Simulation summary

PBE+SOC gives InAlP2 (P3m1) a harmonic average of the effective mass of holes over crystal directions of 0.342 m₀. GFN1-xTB (tight binding) gives GeSi3 (P-4m2) (remark: doubtful: the gap is so narrow that the bands may be crossed or inverted) a calculated band gap of 0.14 eV. r²SCAN+rVV10 gives Th2CF2 (R-3m) an average volume per atom of 17.4 Å³ per atom. AMSET (r²SCAN's bands fitted to HSE06's, with spin-orbit coupling) predicts that rock-salt BaTe (Fm-3m) (temperature: 300, bands: hse06, carriers: electrons, doping: 19) has an n-type carrier mobility at 300 K computed with AMSET of 29 cm² V⁻¹ s⁻¹, an electron drift mobility along the second-best axis at T = 300 K from AMSET of 29 cm² V⁻¹ s⁻¹, a polar optical phonon (POP) fraction of intrinsic electron scattering at 300 K of 98 %, an electron POP scattering rate at 300 K (undoped crystal) of 162.0 per ps, an AMSET carrier mobility at an n-type doping level of 10¹⁹ cm⁻³ and T = 300 K of 78 cm² V⁻¹ s⁻¹ and an electrical conductivity σ calculated with AMSET for 10¹⁹ cm⁻³ electron doping at 300 K of 126 S/cm. HSE03 predicts that YIn2N3 (P-3m1) has a calculated band gap of 1.54 eV. DFT (r2SCAN) gives Pt5SnGe (P4/mmm) a ρ_calc of 16.91 g/cm^3, an energy relative to competing phases of -15 meV/atom, a cohesive energy (E_coh) of 5.50 eV/atom and a DOS at E_F of 0.12 per eV per atom. HSE06 with spin-orbit coupling predicts that PtI4 (Cmmm) has a HSE06 band gap including spin–orbit coupling of 0.00 eV, a signed inversion gap at the HSE06 level (positive if normal, negative if inverted) of 0.32 eV and a topological energy gap from the HSE06 hybrid functional of 0.00 eV. PET-MAD-S 1.6+D3(BJ) (machine-learned potential) gives a 2D form of In2SeS (R3m) (2 layers) a cleaving energy of 0.31 J/m2. HSEsol predicts that K4Sb2Br3Cl9 (P1) has an average volume per atom of 30.4 Å³ per atom. DFT (r2SCAN) gives Ba2Mg2SiAs4 (Ibam) a net magnetization of 0.00 μB per atom. DFT (PBE) predicts that a neutral tungsten vacancy (V_W) in WMoGeSi3 (Amm2) (36-atom cell) has an average nearest-neighbor outward relaxation at the defect site of -0.051 angstrom and a maximum atomic displacement in the host lattice of 0.168 angstrom. PBEsol, quasi-harmonic to first order gives ZrBeSi (P63/mmc) an average linear thermal expansion coefficient at 300 K (PBEsol) of 7.1 ppm/K, a PBEsol mean coefficient of linear thermal expansion (CLTE) between 300 and 1000 K of 8.4 ppm/K and a PBEsol Grüneisen parameter γ at 300 K of 1.35.